{"formula": "Ca2Cu2Zn15", "sg": "R-3m", "case": "neutral Cu vacancy, Cu-rich", "xc": "r2SCAN meta-GGA", "ΔE_f without atomic relaxation [eV]": 0.69, "Δμ_tot [μB]": 0.0}
{"formula": "VTe2", "sg": "C2/m", "case": "neutral Te vacancy, Te-rich", "xc": "r2SCAN+rVV10", "ΔE_f without atomic relaxation [eV]": 2.21}
{"formula": "CrB-type HfAl", "sg": "Cmcm, #63", "case": "neutral Hf vacancy, Hf-rich regime", "xc": "r2SCAN meta-GGA", "ΔE_f without atomic relaxation [eV]": 3.68}
{"formula": "ordered LaAu2Ga1.5Al0.5", "sg": "P-4m2, #115", "case": "neutral Au vacancy, 1a site (0, 0, 0), Au-rich conditions", "xc": "r2SCAN meta-GGA", "ΔE_f without atomic relaxation [eV]": 1.46}